Simulation summary

formula & symmetry & theory & bandgap calculated with the DD-RSH-CAM functional [eV] \\
\hline
SbSi6N7 & P31c & DD-RSH-CAM & 3.97 \\